DFT results

Calculations on Bi₂Cu₅B₄O₁₄ (space group P-1) with r²SCAN yield a unit cell volume of 298.2 Å³ and a number of formula units Z of 1. Calculations on AlSb (space group I-4m2) with r2SCAN+D3(BJ) yield a volume of the conventional unit cell of 91.02 Å³, a number of atoms in the cell of 4 and a volume per atom of 22.75 Å³. Calculations on LaMn₂Si₂ (space group I4/mmm) with r²SCAN yield a unit cell volume (10 atoms) of 184.9 Å³ and a volume per atom of 18.49 Å³. Calculations on ZrNi3P (space group I4/mmm) with r2SCAN+rVV10 yield a unit cell volume of 257.0 Å³ and a number of formula units Z of 4. With GGA-PBE, we obtain for KGdIr2Se6 (space group P4/mmm) a conventional cell volume of 239.0 Å³, a number of formula units Z of 1 and a volume per atom of 23.90 Å³. With GGA-PBEsol, we obtain for LiAlPBr (space group P6₃mc) a cell volume V (8 atoms) of 191.2 Å³. With r²SCAN, we obtain for NaLa₂H₂S₂ (space group R-3m) a volume of the conventional unit cell (hexagonal axes) of 442.5 Å³, a number of formula units Z of 3 and a volume per atom of 21.07 Å³. With r2SCAN+rVV10, we obtain for Na₆ICl₅ (space group C2/m) a cell volume (Z = 2) of 563.8 Å³. Calculations on α-CsCl (space group Pm-3m) with revTPSS yield a unit-cell volume of 71.44 Å³ and a number of atoms in the cell of 2. Calculations on Ga₃Al₂N₂Sb₃ (space group R3m) with SevenNet-l3i5 (machine-learned potential) yield a cell volume V (hexagonal axes, Z = 3) of 651.0 Å³. Calculations on VTi₃C₂Si₂ (space group Pmm2) with HSE yield a unit cell volume (Z = 1) of 104.3 Å³. Calculations on LaOsPH (space group P4/nmm) with r²SCAN yield a unit cell volume (8 atoms) of 132.6 Å³. With r²SCAN, we obtain for 2H-TaTe₂ a cell volume of 174.7 Å³ and a number of formula units Z of 2. Calculations on LaScO3 (space group P3m1) with MACE-MPA-0 (machine-learned potential) yield a volume of the unit cell (5 atoms) of 71.30 Å³ and a volume per atom of 14.26 Å³. Calculations on LaPd4Zn2 (space group I4/mmm) with LDA yield a volume of the conventional unit cell of 227.5 Å³, a number of atoms in the cell of 14 and a volume per atom of 16.25 Å³. With r²SCAN, we obtain for SrAg₃Ga₂ (space group P6/mmm) a conventional cell volume (Z = 1) of 124.9 Å³.